Calculated properties

crystal & symmetry & functional & result \\
\hline
C28H22N4 & P-1, No. 2 & r²SCAN+rVV10 & electron effective mass at 7° from [1−11] 0.87 m₀; electron effective mass at 19° from [110] 2.8 m₀; electron effective mass at 21° from [10−1] 3.5 m₀ \\
C4H5GdN2O7S & P21/c, No. 14 & r²SCAN+rVV10 & electron effective mass along a direction 2° from [001] 25 m₀ \\
KAgPS3 & C2/m & r²SCAN+rVV10 & electron effective mass m_e* along the b direction 0.24 m₀; electron effective mass along a direction 5° from [001] 0.32 m₀; electron effective mass at 5° from the normal to the bc plane 3.1 m₀ \\
Ni3V2Se8 & Pbam & DFT (r2SCAN) & electron effective mass along the c axis 0.65 m₀; electron m* (∥ a) 2.1 m₀; electron effective mass m_e* along the b direction 4.0 m₀ \\